First-principles data

crystal, symmetry, theory, result
Na2TaNbO6, Amm2, MACE-MPA-0 (machine-learned potential), volume of the conventional unit cell (20 atoms) 257.6 Å³; volume per atom 12.88 Å³
MgLaCuAu, R3m, N12, volume of the conventional unit cell (hexagonal axes) 264.5 Å³; number of atoms in the cell 12; volume per atom 22.04 Å³